- AgCuHgSiS4 [Pc]: DFT-HSE06 calculated minimum direct band gap 1.64 eV
- GaKSe$_{2}$ [I4/mcm]: DFT-HSE06 calculated minimum direct band gap 3.31 eV, calculated band gap including spin-orbit coupling 2.96 eV, density 4.12 g cm⁻³, decomposition energy ΔE$_{d}$ (compound minus competing phases) 35 meV atom⁻¹
- ScCrO3 [P213]: DFT-HSE06 calculated minimum direct band gap 4.48 eV
- CrLaBa$_{2}$O$_{6}$ [C2/m]: DFT-HSE06 calculated minimum direct band gap 1.82 eV
- Er4O3Br4 [Pmm2]: DFT-HSE06 (remark: 4f levels left out) calculated minimum direct band gap 2.15 eV
- Cs2Np3O8(SeO3)2 [P-1]: DFT-HSE06 calculated minimum direct band gap 3.41 eV
- Sr2PtO4 [I41/acd]: DFT-HSE06 calculated minimum direct band gap 2.05 eV, calculated band gap including spin-orbit coupling 1.89 eV, calculated direct gap E$_{g}$,dir with spin-orbit coupling included 1.89 eV
- C$_{2}$H$_{6}$Zn [P2$_{1}$/c]: DFT-HSE06 calculated minimum direct band gap 5.64 eV, calculated band gap including spin-orbit coupling 5.46 eV
- SrCu$_{2}$Se$_{2}$O$_{6}$Cl$_{2}$ [P2$_{1}$]: DFT-HSE06 calculated minimum direct band gap 3.62 eV
- Ga$_{3}$Cs$_{3}$Te$_{2}$S$_{4}$ [C2/c]: DFT-HSE06 calculated minimum direct band gap 3.07 eV, calculated band gap including spin-orbit coupling 2.78 eV
- SrC$_{2}$O$_{4}$·H$_{2}$O [P$\bar{1}$]: DFT-HSE06 calculated minimum direct band gap 5.33 eV, calculated band gap including spin-orbit coupling 5.33 eV
- Fe2HfGe [Fm-3m]: DFT-r2SCAN calculated minimum direct band gap 0.56 eV, calculated band gap including spin-orbit coupling 0.50 eV
- DyTlK$_{2}$I$_{6}$ [R3]: DFT-HSE06 (remark: 4f levels left out) calculated minimum direct band gap 3.97 eV, calculated band gap including spin-orbit coupling 3.56 eV, calculated direct gap E$_{g}$,dir with spin-orbit coupling included 3.64 eV
- AgLi$_{2}$P$_{4}$O$_{12}$ [P$\bar{1}$]: DFT-HSE06 calculated minimum direct band gap 2.51 eV
- B1 PbS: r2SCAN+rVV10, corrected for spin-orbit coupling calculated minimum direct band gap 0.10 eV [expt.: smallest direct gap 0.41 eV (rocksalt, 300 K, direct)]
- NpMg$_{3}$Li$_{2}$S$_{6}$ [C2/m]: DFT-r2SCAN calculated minimum direct band gap 1.57 eV, calculated band gap including spin-orbit coupling 1.42 eV
- CaSc2S4 [Cmcm]: DFT-HSE06 calculated minimum direct band gap 2.25 eV, calculated band gap including spin-orbit coupling 1.75 eV
- NdN [Fm$\bar{3}$m]: DFT-HSE06 (remark: 4f levels left out) calculated minimum direct band gap 0.71 eV
- Al$_{3}$Cu$_{5}$F$_{24}$ [C2/m]: r2SCAN+U calculated minimum direct band gap 1.95 eV
- MgSb2Se4 [C2/m]: DFT-HSE06 calculated minimum direct band gap 1.65 eV
- Tl$_{3}$RbBr$_{6}$ [P2$_{1}$/c]: DFT-HSE06 calculated minimum direct band gap 2.37 eV, calculated band gap including spin-orbit coupling 2.26 eV, calculated direct gap E$_{g}$,dir with spin-orbit coupling included 2.36 eV
- NaGa3N3H [Cmc21]: DFT-HSE06 calculated minimum direct band gap 3.58 eV, density 4.81 g cm⁻³, decomposition energy ΔE$_{d}$ (compound minus competing phases) 80 meV atom⁻¹
- In$_{2}$TlNaBr$_{4}$ [P2/m]: DFT-HSE06 calculated minimum direct band gap 1.95 eV, calculated band gap including spin-orbit coupling 1.70 eV, calculated direct gap E$_{g}$,dir with spin-orbit coupling included 1.78 eV
- Bi$_{2}$AgSbS$_{6}$ [R3]: DFT-HSE06 calculated minimum direct band gap 1.47 eV, calculated band gap including spin-orbit coupling 1.23 eV, calculated direct gap E$_{g}$,dir with spin-orbit coupling included 1.36 eV